Simulation summary

We ran HISS on CuAgZnGeS4 [I-4] and found that its cell volume V (Z = 2) is 320.2 Å³.

When Ca3Mg4In4 [Immm] is calculated with r²SCAN, the unit-cell volume is 592.9 Å³ and the number of atoms in the cell is 22.

When IrCu2Al [R3m] is calculated with r²SCAN, the cell volume (hexagonal axes, Z = 6) is 306.3 Å³.

When PbVO3 [P4mm] is calculated with GGA-PBEsol, the cell volume is 66.37 Å³ and the number of formula units Z is 1.

When KRbAuBr3Cl [Pm] is calculated with HSE, the volume of the unit cell (Z = 1) is 252.0 Å³.

When NaLiC2 [C2/c] is calculated with PET-OMat-S (machine-learned potential), the unit-cell volume is 241.0 Å³, the number of formula units Z is 4 and the volume per atom is 15.06 Å³.

We ran LDA on ScInS2 [P63/mmc] and found that its unit-cell volume (8 atoms) is 166.0 Å³.

When SrTm5MgS8 [Immm] is calculated with r²SCAN, the unit cell volume is 655.2 Å³, the number of atoms in the cell is 30 and the volume per atom is 21.84 Å³.

When Sr3La(CN2)2F5 [Cm] is calculated with r²SCAN, the conventional cell volume (30 atoms) is 431.1 Å³.

When SiC [C2/c] is calculated with LDA, the unit cell volume (16 atoms) is 160.1 Å³ and the volume per atom is 10.01 Å³.

When NiInGe [F-43m] is calculated with LAK, the conventional cell volume (Z = 4) is 219.6 Å³.

We ran GGA-PBEsol on chalcopyrite CuGaS2 [I-42d] and found that its unit cell volume is 292.6 Å³, its number of formula units Z is 4 and its volume per atom is 18.28 Å³.

We ran GGA-PBE on Sn2SiGe5 [Cm] and found that its unit-cell volume is 422.4 Å³ and its number of formula units Z is 2.

When BiOF [P3m1] is calculated with rev-vdW-DF2, the cell volume (Z = 1) is 50.93 Å³.

We ran PET-OMat-S (machine-learned potential) on Cs2VPbCl6 [Fm-3m] and found that its volume of the conventional unit cell (40 atoms) is 1249 Å³.

When RbNaLiAsCl6 [R3] is calculated with HSE, the unit-cell volume (hexagonal axes) is 887.4 Å³, the number of formula units Z is 3 and the volume per atom is 29.58 Å³.

We ran r²SCAN on NaCuZnS2 [P2/m] and found that its volume of the unit cell is 177.8 Å³ and its number of formula units Z is 2.

When Rb3TaSe2Po2 [Fmm2] is calculated with PET-MAD-S 1.6 (machine-learned potential), the cell volume V is 1303 Å³, the number of formula units Z is 4 and the volume per atom is 40.71 Å³.

When LiMgGaH6 [P1] is calculated with GGA-PBEsol, the volume of the conventional unit cell (18 atoms) is 184.9 Å³.

We ran LDA on ScBr2Cl [P1] and found that its cell volume V (8 atoms) is 212.5 Å³.

When PbCaF4 [I41/amd] is calculated with LDA, the volume of the conventional unit cell is 345.0 Å³ and the number of atoms in the cell is 24.

When C3H4SeS [P-1] is calculated with r2SCAN+rVV10, the cell volume (18 atoms) is 241.6 Å³.

We ran PET-OMat-S (machine-learned potential) on Li2HfZr3N6 [Cm] and found that its unit cell volume is 284.9 Å³, its number of formula units Z is 2 and its volume per atom is 11.87 Å³.

When Re3OsN [P-3m1] is calculated with r²SCAN, the unit cell volume is 126.1 Å³ and the number of atoms in the cell is 10.